DFT results

r²SCAN predicts that CuZn2WO6 [#1] has a ΔE_hull of 84 meV per atom, a cohesion energy of 4.87 eV atom⁻¹, a ρ_calc of 7.15 g/cm^3 and a ΔE_f with SOC of -1.677 eV atom⁻¹.

r2SCAN+rVV10 predicts that C14H18O10S2 [P-1] has a ΔE_hull of 185 meV per atom, a cohesion energy of 4.71 eV atom⁻¹ and a ρ_calc of 1.58 g/cm^3.

r2SCAN+rVV10 predicts that Rb2Li2PuSe4 [#12] has a ΔE_hull of 0.0 meV per atom, a cohesion energy of 3.71 eV atom⁻¹, a ρ_calc of 5.08 g/cm^3 and a ΔE_f with SOC of -1.564 eV atom⁻¹.

r²SCAN predicts that LiSr2TcO6 [#14] has a ΔE_hull of 0.0 meV per atom, a cohesion energy of 5.24 eV atom⁻¹ and a ρ_calc of 5.17 g/cm^3.

r²SCAN gives Rb2KIrF6 [#12] a ΔE_hull of 0.0 meV per atom, a cohesion energy of 4.00 eV atom⁻¹, a ρ_calc of 4.81 g/cm^3 and a ΔE_f with SOC of -2.532 eV atom⁻¹.

r²SCAN predicts that Al2Se3 (dialuminum triselenide) [#9] has a ΔE_hull of 0.0 meV per atom, a cohesion energy of 3.96 eV atom⁻¹ and a ρ_calc of 3.81 g/cm^3. As measured, it has a density of 3.91 g/cm³ (monoclinic). As measured, Al2Se3 (phase not stated) has a cohesive energy of 3.93 eV per atom (heats of formation).

r2SCAN+rVV10 gives TlTeF5 [Pnma] a ΔE_hull of 0.0 meV per atom, a cohesion energy of 3.58 eV atom⁻¹, a ρ_calc of 6.08 g/cm^3 and a ΔE_f with SOC of -2.208 eV atom⁻¹.

r2SCAN+rVV10 gives RbZnIF2 [Cmcm] a ΔE_hull of 82 meV per atom, a cohesion energy of 3.35 eV atom⁻¹, a ρ_calc of 4.05 g/cm^3 and a ΔE_f with SOC of -2.194 eV atom⁻¹.